Computed values

At the PET-OMat corrected by r²SCAN+U level, Li4Ni3Co(PO4)4 (space group Pm) shows a maximum minus minimum axial CTE (300–1200 K, MD with a DFT-corrected MLIP) of 7.0 ppm/K and an abs(mean αL) over 300–1200 K of 17.7 ppm/K.